First-principles data

With r2SCAN meta-GGA, we obtain for MgHf2Zr in P4mm a Hf 5d orbital occupancy per atom of 3.1, a normalized first moment of the occupied Hf 5d projected density of states about E$_F$ of -1.57 eV, a Zr 4d orbital occupancy per atom of 3.3 and a normalized first moment of the occupied Zr 4d projected density of states about E$_F$ of -1.29 eV.